Computed values

According to r²SCAN, LaRhAl4 (space group Cmcm) has an unscreened Drude plasma energy of 4.28 eV, a lowest principal unscreened plasma frequency of 2.71 eV, a lowest bulk plasmon energy of 14.81 eV, a plasmonic FOM (−Re ε/Im ε) at 633 nm of 0.21, a fraction of incident sunlight absorbed by an opaque specimen of 38 % and a luminous transmittance of a 10 nm thick film of 23 %.
According to r2SCAN+rVV10, Sr3TlBi2 (space group Immm) has an unscreened Drude plasma energy of 1.96 eV, a lowest principal unscreened plasma frequency of 0.54 eV, a lowest bulk plasmon energy of 11.11 eV, an onset of interband transitions of 0.34 eV, a fraction of incident sunlight absorbed by an opaque specimen of 55 % and a luminous transmittance of a 10 nm thick film of 22 %.
At the r²SCAN level, IrPtGa2 (space group P4/mmm) shows an unscreened Drude plasma energy of 6.54 eV, a lowest principal unscreened plasma frequency of 5.57 eV, a lowest bulk plasmon energy of 18.74 eV, a plasmonic FOM (−Re ε/Im ε) at 633 nm of 0.18, a fraction of incident sunlight absorbed by an opaque specimen of 40 % and a luminous transmittance of a 10 nm thick film of 32 %.
At the r²SCAN level, Ag2CuIn (space group I-4m2) shows an unscreened Drude plasma energy of 8.84 eV, a lowest principal unscreened plasma frequency of 8.79 eV, a lowest bulk plasmon energy of 8.91 eV, a plasmonic FOM (−Re ε/Im ε) at 633 nm of 1.4, a fraction of incident sunlight absorbed by an opaque specimen of 20 % and a luminous transmittance of a 10 nm thick film of 35 %.
At the r²SCAN level, Nb6IrSn (space group Pm-3) shows an unscreened Drude plasma energy of 3.28 eV, a lowest bulk plasmon energy of 20.43 eV, a plasmonic FOM (−Re ε/Im ε) at 633 nm of 0.21, a fraction of incident sunlight absorbed by an opaque specimen of 34 %, a luminous transmittance of a 10 nm thick film of 13 % and a mean imaginary part of the interband dielectric function from 800 to 2500 nm of 61.
At the r²SCAN level, Sr2NiAgSn4 (space group Amm2) shows an unscreened Drude plasma energy of 4.22 eV, a lowest principal unscreened plasma frequency of 3.29 eV, a lowest bulk plasmon energy of 12.21 eV, a fraction of incident sunlight absorbed by an opaque specimen of 47 %, a luminous transmittance of a 10 nm thick film of 31 % and a hyperbolic bandwidth of 0.00 eV.
According to r2SCAN+rVV10, Ba2MgPd2Al (space group Ibam) has an unscreened Drude plasma energy of 3.15 eV, a lowest principal unscreened plasma frequency of 1.59 eV, a lowest bulk plasmon energy of 7.34 eV, a plasmonic FOM (−Re ε/Im ε) at 633 nm of 0.70, a fraction of incident sunlight absorbed by an opaque specimen of 36 % and a luminous transmittance of a 10 nm thick film of 37 %.
According to r²SCAN, TiCo2Pt (space group P4/mmm) has an unscreened Drude plasma energy of 3.81 eV, a lowest bulk plasmon energy of 11.81 eV, a fraction of incident sunlight absorbed by an opaque specimen of 40 %, a luminous transmittance of a 10 nm thick film of 8 %, a hyperbolic bandwidth of 0.00 eV and a mean imaginary part of the interband dielectric function from 800 to 2500 nm of 21.
At the r²SCAN level, Nb6Rh5Ir (space group Immm) shows an unscreened Drude plasma energy of 7.07 eV, a lowest principal unscreened plasma frequency of 6.44 eV, a lowest bulk plasmon energy of 9.89 eV, a fraction of incident sunlight absorbed by an opaque specimen of 34 %, a luminous transmittance of a 10 nm thick film of 12 % and a hyperbolic bandwidth of 0.00 eV.
According to r²SCAN, ScZrPd (space group Cmcm) has an unscreened Drude plasma energy of 3.59 eV, a lowest principal unscreened plasma frequency of 1.94 eV, a lowest bulk plasmon energy of 11.65 eV, a plasmonic FOM (−Re ε/Im ε) at 633 nm of 0.27, a fraction of incident sunlight absorbed by an opaque specimen of 37 % and a luminous transmittance of a 10 nm thick film of 24 %.
According to r²SCAN, Ti3AlC (space group Pm-3m) has an unscreened Drude plasma energy of 3.13 eV, a lowest bulk plasmon energy of 17.05 eV, a fraction of incident sunlight absorbed by an opaque specimen of 50 %, a luminous transmittance of a 10 nm thick film of 15 % and a mean imaginary part of the interband dielectric function from 800 to 2500 nm of 19.
According to r²SCAN, Rh4Pt2In2B (space group I4/mmm) has an unscreened Drude plasma energy of 4.48 eV, a lowest principal unscreened plasma frequency of 4.29 eV, a plasmonic FOM (−Re ε/Im ε) at 633 nm of 0.19, a fraction of incident sunlight absorbed by an opaque specimen of 37 %, a luminous transmittance of a 10 nm thick film of 17 % and a mean imaginary part of the interband dielectric function from 800 to 2500 nm of 38.
According to r²SCAN, SrLa4Pd4 (space group I4/m) has an unscreened Drude plasma energy of 2.93 eV, a lowest principal unscreened plasma frequency of 2.50 eV, a lowest bulk plasmon energy of 10.55 eV, a plasmonic FOM (−Re ε/Im ε) at 633 nm of 0.45, a fraction of incident sunlight absorbed by an opaque specimen of 44 % and a luminous transmittance of a 10 nm thick film of 41 %.
According to r²SCAN, MgPdIn (space group I4mm) has an unscreened Drude plasma energy of 6.32 eV, a lowest principal unscreened plasma frequency of 5.19 eV, a lowest bulk plasmon energy of 11.58 eV, a plasmonic FOM (−Re ε/Im ε) at 633 nm of 0.33, a fraction of incident sunlight absorbed by an opaque specimen of 36 % and a luminous transmittance of a 10 nm thick film of 25 %.
At the r²SCAN level, BaPd12B6 (space group R-3m) shows an unscreened Drude plasma energy of 3.21 eV, a lowest principal unscreened plasma frequency of 2.96 eV, a lowest bulk plasmon energy of 19.69 eV, a plasmonic FOM (−Re ε/Im ε) at 633 nm of 0.07, a fraction of incident sunlight absorbed by an opaque specimen of 42 % and a luminous transmittance of a 10 nm thick film of 27 %.
According to r2SCAN+rVV10, CaInSnBi (space group Pmmm) has an unscreened Drude plasma energy of 7.09 eV, a lowest principal unscreened plasma frequency of 5.98 eV, a lowest bulk plasmon energy of 12.07 eV, a plasmonic FOM (−Re ε/Im ε) at 633 nm of 0.96, a fraction of incident sunlight absorbed by an opaque specimen of 22 % and a luminous transmittance of a 10 nm thick film of 22 %.
According to r²SCAN, SrAgGa (space group Pnma) has an unscreened Drude plasma energy of 3.35 eV, a lowest principal unscreened plasma frequency of 2.88 eV, a lowest bulk plasmon energy of 3.31 eV, an energy width of the transparent range above the plasmon of 0.00 eV, a plasmonic FOM (−Re ε/Im ε) at 633 nm of 0.07 and a fraction of incident sunlight absorbed by an opaque specimen of 38 %.
At the r²SCAN level, Ca4ScHf3As8 (space group R-3m) shows an unscreened Drude plasma energy of 2.53 eV, a lowest principal unscreened plasma frequency of 1.97 eV, a lowest bulk plasmon energy of 16.69 eV, a fraction of incident sunlight absorbed by an opaque specimen of 60 %, a luminous transmittance of a 10 nm thick film of 36 % and a hyperbolic bandwidth of 0.00 eV.
At the r²SCAN level, ZrTiNb (space group C2/m) shows an unscreened Drude plasma energy of 3.43 eV, a lowest principal unscreened plasma frequency of 2.75 eV, a lowest bulk plasmon energy of 9.81 eV, a plasmonic FOM (−Re ε/Im ε) at 633 nm of 0.20, a fraction of incident sunlight absorbed by an opaque specimen of 35 % and a luminous transmittance of a 10 nm thick film of 20 %.
At the r²SCAN level, SrRhGa (space group Pnma) shows an unscreened Drude plasma energy of 3.32 eV, a lowest principal unscreened plasma frequency of 2.04 eV, a lowest bulk plasmon energy of 11.09 eV, a plasmonic FOM (−Re ε/Im ε) at 633 nm of 0.22, a fraction of incident sunlight absorbed by an opaque specimen of 43 % and a luminous transmittance of a 10 nm thick film of 30 %.
At the r²SCAN level, La5RuPt2 (space group C2/m) shows an unscreened Drude plasma energy of 2.75 eV, a lowest principal unscreened plasma frequency of 2.50 eV, a lowest bulk plasmon energy of 10.60 eV, a plasmonic FOM (−Re ε/Im ε) at 633 nm of 0.23, a fraction of incident sunlight absorbed by an opaque specimen of 43 % and a luminous transmittance of a 10 nm thick film of 31 %.
At the r²SCAN level, Hf4Zr5 (space group I4/mmm) shows an unscreened Drude plasma energy of 5.11 eV, a lowest bulk plasmon energy of 16.50 eV, a plasmonic FOM (−Re ε/Im ε) at 633 nm of 0.32, a fraction of incident sunlight absorbed by an opaque specimen of 37 %, a luminous transmittance of a 10 nm thick film of 28 % and a hyperbolic bandwidth of 0.00 eV.
At the r²SCAN level, Y-124 (Ba2YCu4O8) shows an unscreened Drude plasma energy of 2.37 eV, a lowest principal unscreened plasma frequency of 0.53 eV, a lowest bulk plasmon energy of 1.08 eV, an energy width of the transparent range above the plasmon of 0.00 eV, a fraction of incident sunlight absorbed by an opaque specimen of 69 % and a luminous transmittance of a 10 nm thick film of 65 %.
At the r²SCAN level, Hf2RuGa3 (space group P63/mmc) shows an unscreened Drude plasma energy of 2.79 eV, a lowest principal unscreened plasma frequency of 2.23 eV, a lowest bulk plasmon energy of 17.81 eV, a fraction of incident sunlight absorbed by an opaque specimen of 47 %, a luminous transmittance of a 10 nm thick film of 23 % and a hyperbolic bandwidth of 0.00 eV.